DFT results

At the PET-OMat-S (machine-learned potential) level, rhombohedral GaIn₆N₂As₅ (space group R3m, #160) shows a G_VRH of 25.62 GPa, a Young's modulus E in the Hill approximation of 66.90 GPa, an elastic stiffness c11 of 90.58 GPa, an elastic stiffness c12 of 38.47 GPa, an elastic stiffness c13 of 35.60 GPa and an elastic stiffness c33 of 119.0 GPa. At the r2SCAN level, triclinic ZnGa₃ON₃ (space group P1, #1) shows a C44 of 72.1 GPa, a C55 of 73.3 GPa, a C66 of 87.2 GPa, a C14 of -0.2 GPa, a C15 of -0.4 GPa and a C16 of -0.3 GPa. According to r2SCAN, trigonal La₂PdPt₃Sn₂ (space group P3m1, #156) has a real part of the dielectric function at 633 nm of -0.93 and an imaginary part of the dielectric function at 633 nm of 8.5. According to r2SCAN+rVV10 shifted to the HSE06 gap, monoclinic Ba₂LaNpS₆ (space group P2₁/c, #14) has a calculated excess of the optical onset over the energy gap of 0.09 eV, a direct absorption onset at α = 10 μm⁻¹ of 2.49 eV, a direct-transition absorption coefficient α(589 nm) of 2.9 per μm and a maximum theoretical PV efficiency for a 0.5-micrometer-thick absorber (direct absorption only) of 21.4 %. At the r2SCAN shifted to the HSE06 gap level, orthorhombic BaPbSi₂O₆ (space group Cmcm, #63) shows a static index of refraction (electronic only) of 1.77, a high-frequency dielectric constant ε_∞ of 3.13, a RI at 589 nm of 1.80, an optical birefringence (λ → ∞) of 0.029, a birefringence value (Δn) at λ = 589 nm of 0.031 and a V_d of 41. At the r2SCAN level, trigonal lanthanum orthotellurate (space group P321, #150) (remark: has imaginary modes) shows a maximum imaginary frequency in the phonon spectrum (given as negative) of -38 1/cm, a largest phonon frequency in the Brillouin zone of 729 1/cm and an ω_LO,max at Γ of 726 1/cm. At the HSE06 level, tetragonal HfTe₄ (space group P4/mcc, #124) shows a calculated energy band gap of 0.0 eV. According to rev-vdW-DF2, hexagonal HfTi₂ (space group P-6m2, #187) has a mean atomic volume of 19 A^3/atom.